Calculated properties

Pd in contact with GaN(0001) | r2SCAN | interfacial energy σ: -0.09 J/m^2
OsSbSe (P21/c) | r2SCAN | single-crystal elastic constant C44: 89.4 GPa | single-crystal elastic constant C55: 84.9 GPa | single-crystal elastic constant C66: 111 GPa | single-crystal elastic constant C15: 18.4 GPa | single-crystal elastic constant C25: -17.5 GPa | single-crystal elastic constant C35: -7.1 GPa
K4AgAsSe (R3m) | r2SCAN+rVV10 | enthalpy of formation: -0.72 eV/atom
antifluorite Rb2Se, temperature: 300 K | r2SCAN+rVV10 | Λ_median of heat-carrying phonons: 21 nm | κ-weighted median phonon speed: 1.5 km s⁻¹ | median τ of heat-carrying phonons: 12 ps
GeNb2O6 (R3m) | r2SCAN | average QTAIM charge of Ge: 1.39 e | average QTAIM charge of Nb: 2.87 e | average QTAIM charge of O: -1.19 e
MgBeSi2As4 (I-4) | MACE-MPA-0 (machine-learned potential) | cell volume per atom: 21.8 Å^3/atom
SrFeRhSi2 (I-4m2) | r2SCAN | bulk modulus: 78 GPa
wolframite InTaO4 (P2/c), interstitial In | r2SCAN with HSE06 band edges (remark: further charges may be stable) | FWHM at room temperature of the luminescence from hole capture by a centre of charge +1: 0.67 eV
rhombohedral CaSnO3(01-12)/cubic CrN(100) stack | r2SCAN+rVV10 | work of separation: 1.82 J/m^2 | minimum atom–atom distance between film and substrate: 1.99 Å | interfacial dipole shift: -0.724 eV
Ba2SrTe3 (P-3m1) | PBEsol+D3(BJ) | calculated VBM–CBM gap: 1.54 eV
MgInN (P-3m1) | r2SCAN | cell volume per atom: 16.8 Å^3/atom
Li4SnIrO6 (C2) | r2SCAN | hole effective mass at 7° from the a axis: 1.9 m0 | valence-band hole effective mass at an angle of 7° to the reciprocal axis c*: 7.0 m0 | b-axis hole effective mass: 7.0 m0